r2SCAN run on Ni8PtAs2 (nickel platinum arsenide) (space group Cm, #8) finished: computed band gap with SOC = 0.00 eV
r2SCAN run on Sc8As3P3S (space group R-3m, #166) finished: heat of formation = -1.6 eV per atom
r2SCAN run on Nb (space group Im-3m, #229), substitutional aluminum atom (AlNb), 1 in 32 finished: density of states within about 0.4 eV of the Fermi energy = 1.279 states/eV per atom
r2SCAN run on Co2B (cobalt boride) (space group I4/mcm, #140), +1.6% biaxial strain in the (001) plane finished: computed band gap = 0.0 eV; vs lab value: unstrained Co2B (I4/mcm): band gap = 0 eV (a metal, no gap)